MgIn2HfO6 in R3
functional: SCAN
effective mass of electrons: 0.33 m0

Tl3USn2Se6 in C2/m, No. 12
functional: r²SCAN+rVV10
effective mass of electrons: 6.40 m0

BaMg2As2 in Pnma, No. 62
functional: r²SCAN+rVV10
effective mass of electrons: 0.47 m0

RbGeSbI6 in P312, No. 149
functional: vdW-DF2
remark: doubtful: it relaxed to a cell whose proportions differ from the given one's by over 8%
effective mass of electrons: 0.53 m0

Na3LiP2O7 in C2221, No. 20
functional: DFT-r2SCAN
effective mass of electrons: 0.52 m0

HgIF in P21/m, No. 11
functional: r²SCAN+rVV10
effective mass of electrons: 0.25 m0

C10H4Br2N4S4 in P21/c, No. 14, at 4 GPa
functional: rVV10
effective mass of electrons: 1.58 m0

Ge5As2Te8 in P-3m1, No. 164
functional: HSE06 + spin-orbit coupling
effective mass of electrons: 0.55 m0

Al2VF9 in P-3m1, No. 164
functional: r²SCAN+U
effective mass of electrons: 25.00 m0

RbIn(SeO4)2 in R-3, No. 148
functional: DFT-r2SCAN
effective mass of electrons: 0.57 m0

H3CdSCl3 in Pm, No. 6
functional: HLE16
effective mass of electrons: 0.33 m0

Li2CuBr2Cl in Cmc21
functional: DFT-r2SCAN
effective mass of electrons: 0.40 m0

SnP2S6 in R3, No. 146, carriers: electrons
functional: HSE06 with spin-orbit coupling where it matters, over all directions
effective mass of electrons: 0.50 m0

Cs2TaNiS4 in Fddd, No. 70
functional: r²SCAN+rVV10
effective mass of electrons: 34.00 m0

InBrF2 in C2/m, No. 12
functional: r²SCAN+rVV10
effective mass of electrons: 0.45 m0

MnMg3Se4 in P-42m, No. 111
functional: HISS
effective mass of electrons: 0.23 m0